Computed values

According to r²SCAN0, LiMgSbO4 [I-4] has a volume of the unit cell (Z = 16) of 1223 Å³.
According to DFT-r2SCAN, Sr6Mg5In [Cmmm] has a unit cell volume (Z = 2) of 867.6 Å³.
According to RPBE, β-Si3N4 [P63/m] has a unit cell volume (14 atoms) of 151.3 Å³ and a volume per atom of 10.81 Å³.
According to DFT-PBEsol, Ba2InAl [R3m] has a cell volume (hexagonal axes) of 510.8 Å³, a number of formula units Z of 3 and a volume per atom of 42.57 Å³.
According to PET-OMat-S (machine-learned potential), GaSb3P3As [Pm] has a conventional cell volume (Z = 1) of 188.8 Å³.
According to DFT-PBEsol, Mo2Al3 [I4/mmm] has a unit cell volume (Z = 2) of 151.3 Å³.
At the DFT-r2SCAN level, Sc2NbO5 [P-1] shows a cell volume (48 atoms) of 547.2 Å³.
According to HSEsol, PtNi5 [P-6m2] (remark: doubtful) has a unit cell volume (Z = 1) of 71.45 Å³.
According to r²SCAN+rVV10, Y2GeTe4 [Cm] has a volume of the conventional unit cell of 2733 Å³, a number of atoms in the cell of 84 and a volume per atom of 32.53 Å³.
At the r²SCAN+rVV10 level, SrLaFe2O6 [Fm-3m] shows a cell volume V of 454.7 Å³ and a number of atoms in the cell of 40.
According to PET-OMat-S (machine-learned potential), MoHg7 [Fm-3m] has a volume of the unit cell of 707.2 Å³ and a number of atoms in the cell of 32.
At the DFT-r2SCAN level, ScZr2InB [P4/mmm] shows a volume of the unit cell (5 atoms) of 101.0 Å³.